r²SCAN+rVV10 gives cubic KCl(100)/tetragonal SrAu2O4(112) a work of separation per unit area of 0.333 J/m², a d_min (film–substrate) of 2.67 Å and a dipole potential step across the interface of -0.871 eV.
r²SCAN gives CHfSnTi2 in #123 a hafnium 5d occupation number per atom of 3.2, a normalized first moment of the occupied Hf 5d projected density of states about E_F of -2.97 eV, a titanium 3d occupation number per atom of 2.9, a normalized first moment of the occupied Ti 3d projected density of states about E_F of -2.18 eV, a tin 5s occupation number per atom of 1.3 and a normalized first moment of the occupied Sn 5s projected density of states about E_F of -8.74 eV.
r²SCAN+U gives BiMnGaO5 in Pbam a bismuth 6s occupation number per atom of 1.8, a barycentre of the filled part of the Bi 6s band referenced to the valence band edge E_v of -8.22 eV, a bismuth 6p occupation number per atom of 1.2, a barycentre of the filled part of the Bi 6p band referenced to the valence band edge E_v of -4.24 eV, a manganese 3d occupation number per atom of 4.8 and a barycentre of the filled part of the Mn 3d band referenced to the valence band edge E_v of -4.67 eV.
r²SCAN predicts that LaNiCuGa in R3m (remark: metallic, and in good metals electrons carry most of the heat) has a κ_el at room temperature from the Wiedemann–Franz relation of 23 W/m-K, a Pugh ratio (K/G) of 2.64, a longitudinal wave velocity of 4.23 km/s, a sound velocity v_T (shear mode) of 2.13 km/s, an average sound speed v_avg of 2.38 km/s, a Debye temperature of 266 K and a κ_L,min of 0.66 W/m-K.
r²SCAN predicts that the (001) facet of Ge3Ni2Y in #139 (no spin) has a surface energy per unit area of 1.40 J/m².
HSE gives PdCd in Pnma an E_f of -0.50 eV per atom.
HSE predicts that Ge2Li3NpSe6 in #12 has a calculated bandgap energy of 0.00 eV.
r²SCAN+DMFT at 600 K with a fixed double counting gives As4MnRu in #10 a percentage of magnetic-ion-derived states at the poorer edge of the DMFT gap E_g, reported as 0 if E_g is zero or set by a wide band of 0.00 %.